Simulation summary

We ran Boltzmann equation in PET-MAD, on a structure that the potential relaxed and DFT didn't on O6 S1 Y2 [C2/c] (temperature: 300) and found that its share of the lattice thermal conductivity that is tunnelling between modes at 300 K by the Boltzmann equation in a learned potential is 8 %, its share of the heat-carrying phonons' scattering that is by four-phonon collisions at 300 K by the Boltzmann equation in a learned potential is 7 % and its free path beyond which half of the heat is carried at 300 K by the Boltzmann equation in a learned potential is 9.2 nm.
When O1 S1 Th1 [P4/nmm] (temperature: 300) is calculated with Boltzmann equation in PET-MAD, on a structure that the potential relaxed and DFT didn't, the share of the lattice thermal conductivity that is tunnelling between modes at 300 K by the Boltzmann equation in a learned potential is 1 %, the share of the heat-carrying phonons' scattering that is by four-phonon collisions at 300 K by the Boltzmann equation in a learned potential is 3 % and the free path beyond which half of the heat is carried at 300 K by the Boltzmann equation in a learned potential is 25.2 nm.
We ran Boltzmann equation in PET-MAD, on a structure that the potential relaxed and DFT didn't on Rh2O3 [R-3c] (temperature: 300) and found that its share of the lattice thermal conductivity that is tunnelling between modes at 300 K by the Boltzmann equation in a learned potential is 0.0 %, its share of the heat-carrying phonons' scattering that is by four-phonon collisions at 300 K by the Boltzmann equation in a learned potential is 2 % and its free path beyond which half of the heat is carried at 300 K by the Boltzmann equation in a learned potential is 173.6 nm.
We ran Boltzmann equation in PET-MAD, on a structure that the potential relaxed and DFT didn't on Ca1 N2 W1 [P63/mmc] (temperature: 300) and found that its share of the lattice thermal conductivity that is tunnelling between modes at 300 K by the Boltzmann equation in a learned potential is 0.0 %, its share of the heat-carrying phonons' scattering that is by four-phonon collisions at 300 K by the Boltzmann equation in a learned potential is 3 % and its free path beyond which half of the heat is carried at 300 K by the Boltzmann equation in a learned potential is 102.2 nm.
We ran Boltzmann equation in PET-MAD, on a structure that the potential relaxed and DFT didn't on Br1 Nb1 O2 [Pnma] (temperature: 300) and found that its share of the lattice thermal conductivity that is tunnelling between modes at 300 K by the Boltzmann equation in a learned potential is 3 %, its share of the heat-carrying phonons' scattering that is by four-phonon collisions at 300 K by the Boltzmann equation in a learned potential is 7 % and its free path beyond which half of the heat is carried at 300 K by the Boltzmann equation in a learned potential is 28.2 nm.
When Br2 Ga1 O1 Rb1 [Pbcm] (temperature: 300) is calculated with Boltzmann equation in PET-MAD, on a structure that the potential relaxed and DFT didn't, the share of the lattice thermal conductivity that is tunnelling between modes at 300 K by the Boltzmann equation in a learned potential is 17 %, the share of the heat-carrying phonons' scattering that is by four-phonon collisions at 300 K by the Boltzmann equation in a learned potential is 17 % and the free path beyond which half of the heat is carried at 300 K by the Boltzmann equation in a learned potential is 4.0 nm.
We ran Boltzmann equation in PET-MAD, on a structure that the potential relaxed and DFT didn't on huntite CaMg3(CO3)4 (temperature: 300) and found that its share of the lattice thermal conductivity that is tunnelling between modes at 300 K by the Boltzmann equation in a learned potential is 15 %, its share of the heat-carrying phonons' scattering that is by four-phonon collisions at 300 K by the Boltzmann equation in a learned potential is 20 % and its free path beyond which half of the heat is carried at 300 K by the Boltzmann equation in a learned potential is 8.5 nm.
When Ge2 Li2 O5 [Pmn21] (temperature: 300) is calculated with Boltzmann equation in PET-MAD, on a structure that the potential relaxed and DFT didn't, the share of the lattice thermal conductivity that is tunnelling between modes at 300 K by the Boltzmann equation in a learned potential is 7 %, the share of the heat-carrying phonons' scattering that is by four-phonon collisions at 300 K by the Boltzmann equation in a learned potential is 4 % and the free path beyond which half of the heat is carried at 300 K by the Boltzmann equation in a learned potential is 33.1 nm.
We ran Boltzmann equation in PET-MAD, on a structure that the potential relaxed and DFT didn't on K3 Sb3 Tl2 [Cmcm] (temperature: 300) and found that its share of the lattice thermal conductivity that is tunnelling between modes at 300 K by the Boltzmann equation in a learned potential is 18 %, its share of the heat-carrying phonons' scattering that is by four-phonon collisions at 300 K by the Boltzmann equation in a learned potential is 12 % and its free path beyond which half of the heat is carried at 300 K by the Boltzmann equation in a learned potential is 16.3 nm.
We ran Boltzmann equation in PET-MAD, on a structure that the potential relaxed and DFT didn't on Cs1 Ga1 O6 Se2 [R-3m] (temperature: 300) and found that its share of the lattice thermal conductivity that is tunnelling between modes at 300 K by the Boltzmann equation in a learned potential is 8 %, its share of the heat-carrying phonons' scattering that is by four-phonon collisions at 300 K by the Boltzmann equation in a learned potential is 12 % and its free path beyond which half of the heat is carried at 300 K by the Boltzmann equation in a learned potential is 9.7 nm.
We ran Boltzmann equation in PET-MAD, on a structure that the potential relaxed and DFT didn't on Ba2SrBr4Cl2 [Pm] (temperature: 300) and found that its share of the lattice thermal conductivity that is tunnelling between modes at 300 K by the Boltzmann equation in a learned potential is 39 %, its share of the heat-carrying phonons' scattering that is by four-phonon collisions at 300 K by the Boltzmann equation in a learned potential is 17 % and its free path beyond which half of the heat is carried at 300 K by the Boltzmann equation in a learned potential is 3.9 nm.
We ran Boltzmann equation in PET-OMat, on a structure that the potential relaxed and DFT didn't on Cs4 O5 U1 [I4] (temperature: 300) and found that its share of the lattice thermal conductivity that is tunnelling between modes at 300 K by the Boltzmann equation in a learned potential is 12 %, its share of the heat-carrying phonons' scattering that is by four-phonon collisions at 300 K by the Boltzmann equation in a learned potential is 14 % and its free path beyond which half of the heat is carried at 300 K by the Boltzmann equation in a learned potential is 13.8 nm.
We ran Boltzmann equation in PET-MAD, on a structure that the potential relaxed and DFT didn't on Ga2 Ge1 S5 [Imm2] (temperature: 300) and found that its share of the lattice thermal conductivity that is tunnelling between modes at 300 K by the Boltzmann equation in a learned potential is 1 %, its share of the heat-carrying phonons' scattering that is by four-phonon collisions at 300 K by the Boltzmann equation in a learned potential is 12 % and its free path beyond which half of the heat is carried at 300 K by the Boltzmann equation in a learned potential is 51.3 nm.
We ran Boltzmann equation in PET-OMat, on a structure that the potential relaxed and DFT didn't on Ba2 Bi1 O6 Sm1 [P21/c] (temperature: 300) and found that its share of the lattice thermal conductivity that is tunnelling between modes at 300 K by the Boltzmann equation in a learned potential is 23 %, its share of the heat-carrying phonons' scattering that is by four-phonon collisions at 300 K by the Boltzmann equation in a learned potential is 13 %, its free path beyond which half of the heat is carried at 300 K by the Boltzmann equation in a learned potential is 4.5 nm, its lattice thermal conductivity along a at 300 K by the Boltzmann equation in a learned potential is 1.77 W/(m K), its lattice thermal conductivity along b at 300 K by the Boltzmann equation in a learned potential is 1.84 W/(m K) and its lattice thermal conductivity along c at 300 K by the Boltzmann equation in a learned potential is 1.36 W/(m K).
We ran Boltzmann equation in PET-MAD, on a structure that the potential relaxed and DFT didn't on Po2 Ru1 [Pbcn] (temperature: 300) and found that its share of the lattice thermal conductivity that is tunnelling between modes at 300 K by the Boltzmann equation in a learned potential is 1 %, its share of the heat-carrying phonons' scattering that is by four-phonon collisions at 300 K by the Boltzmann equation in a learned potential is 5 % and its free path beyond which half of the heat is carried at 300 K by the Boltzmann equation in a learned potential is 72.3 nm.
When N2 O1 Si2 [Pbcn] (temperature: 300) is calculated with Boltzmann equation in PET-MAD, on a structure that the potential relaxed and DFT didn't, the share of the lattice thermal conductivity that is tunnelling between modes at 300 K by the Boltzmann equation in a learned potential is 1 %, the share of the heat-carrying phonons' scattering that is by four-phonon collisions at 300 K by the Boltzmann equation in a learned potential is 6 % and the free path beyond which half of the heat is carried at 300 K by the Boltzmann equation in a learned potential is 168.8 nm.